Within PBEsol+DMFT, the (010) surface plane of Hf2NbVN4 (space group Cm) (4.7 Å thick) is found to have a linear specific heat coefficient γ of 16.976 mJ/(mol K²). Within PBEsol+DMFT, Nb2GaC (space group R3m) is found to have a linear specific heat coefficient γ of 4.424 mJ/(mol K²). Within PBEsol+DMFT, NbV2S3 (space group R32) is found to have a linear specific heat coefficient γ of 17.694 mJ/(mol K²). Within PBEsol+DMFT, ZrVBi (space group I4/mmm) is found to have a linear specific heat coefficient γ of 17.058 mJ/(mol K²). TaV4Ni (space group Cmmm) was studied in PBEsol+DMFT, where its linear specific heat coefficient γ equals 19.464 mJ/(mol K²). Within PBEsol+DMFT, Pt7Pd (space group Fm-3m) is found to have a linear specific heat coefficient γ of 33.136 mJ/(mol K²). HfTi2B4 (space group Immm) was studied in PBEsol+DMFT, where its linear specific heat coefficient γ equals 5.313 mJ/(mol K²). Within PBEsol+DMFT, VPd3 (space group Pm-3m) (+0.75% uniaxial strain along [111]) (remark: not the ground state) is found to have a linear specific heat coefficient γ of 73.72 mJ/(mol K²). Within PBEsol+DMFT, W3Nb (space group Pm-3n) is found to have a linear specific heat coefficient γ of 7.792 mJ/(mol K²). MoPt (space group Pmma) was studied in PBEsol+DMFT, where its linear specific heat coefficient γ equals 4.078 mJ/(mol K²). A15 Mo3Al (space group Pm-3n) was studied in PBEsol+DMFT, where its linear specific heat coefficient γ equals 4.536 mJ/(mol K²). Within PBEsol+DMFT, Ta3NbFe4Co4Ga4 (space group P-43m) (pressure: 6 GPa) is found to have a linear specific heat coefficient γ of 88.48 mJ/(mol K²). The (001) surface plane of Hf2V2C3 (space group C2/m) (5.0 Å thick) was studied in PBEsol+DMFT, where its linear specific heat coefficient γ equals 18.228 mJ/(mol K²). Ti2NbIn (space group Fm-3m) was studied in PBEsol+DMFT, where its linear specific heat coefficient γ equals 9.464 mJ/(mol K²). Within PBEsol+DMFT, Zn2Cu3NiSe8 (space group Imm2) is found to have a linear specific heat coefficient γ of 24.74 mJ/(mol K²). The (010) surface plane of CoNiTe4 (space group C2/m) (3.8 Å thick) was studied in PBEsol+DMFT, where its linear specific heat coefficient γ equals 16.242 mJ/(mol K²). A15 Mo3Ge (space group Pm-3n) was studied in PBEsol+DMFT, where its linear specific heat coefficient γ equals 5.544 mJ/(mol K²). Within PBEsol+DMFT, Co6Al2BC (space group R-3m) is found to have a linear specific heat coefficient γ of 32.48 mJ/(mol K²). CoAg2Sb8 (space group P-1) was studied in PBEsol+DMFT, where its linear specific heat coefficient γ equals 12.57 mJ/(mol K²). Within PBEsol+DMFT, Ta3Ni2 (space group I4/mmm) is found to have a linear specific heat coefficient γ of 9.205 mJ/(mol K²). Within PBEsol+DMFT, Mg3Hf2Ru (space group P4/mmm) is found to have a linear specific heat coefficient γ of 14.316 mJ/(mol K²). vanadium metal (V) (space group Im-3m) (-0.75% [111] uniaxial strain) was studied in PBEsol+DMFT, where its linear specific heat coefficient γ equals 5.519 mJ/(mol K²). Experiment gives unstrained V (bcc, Im-3m) a Sommerfeld coefficient of 9.8 mJ/(mol K²). Within PBEsol+DMFT, V6SnSb (space group Pm-3) is found to have a linear specific heat coefficient γ of 23.856 mJ/(mol K²). ZrNiSi (space group P6_3mc) was studied in PBEsol+DMFT, where its linear specific heat coefficient γ equals 2.217 mJ/(mol K²). The (100) surface plane of VRhAs (space group Pnma) (9.1 Å thick) was studied in PBEsol+DMFT, where its linear specific heat coefficient γ equals 5.952 mJ/(mol K²). Within PBEsol+DMFT, distrontium copper trioxide (Sr2CuO3) (space group Immm) ((001) biaxial strain, ε = -1.2%) is found to have a linear specific heat coefficient γ of 2.922 mJ/(mol K²). FeIr7 (space group Fm-3m) was studied in PBEsol+DMFT (remark: not the ground state), where its linear specific heat coefficient γ equals 26.472 mJ/(mol K²). VPt (space group P4/mmm) (-1% biaxial strain in the (001) plane) was studied in PBEsol+DMFT, where its linear specific heat coefficient γ equals 4.338 mJ/(mol K²). Within PBEsol+DMFT, nickel monotelluride (NiTe) (space group R-3m) is found to have a linear specific heat coefficient γ of 3.038 mJ/(mol K²). Nb3S2 (space group I4/mmm) was studied in PBEsol+DMFT, where its linear specific heat coefficient γ equals 4.730 mJ/(mol K²). Zr4VC3N2 (space group R-3m) was studied in PBEsol+DMFT, where its linear specific heat coefficient γ equals 7.07 mJ/(mol K²). Within PBEsol+DMFT, ZrTi3C4 (space group Cmmm) is found to have a linear specific heat coefficient γ of 2.944 mJ/(mol K²).